DFT results

According to r²SCAN, MnCoB₃ in Cmcm has a shear elastic modulus of 165 GPa and a modulus of elasticity in tension of 404 GPa. At the GGA-PBEsol level, the Ti₃MnPd₄(1 1 0) surface in P4/mmm (6.5 Å slab) shows an average nearest-neighbor distance of 2.549 Å, a z_max − z_min of the slab's atomic positions of 4.474 Å and a minimum nearest-neighbour distance of 2.474 Å.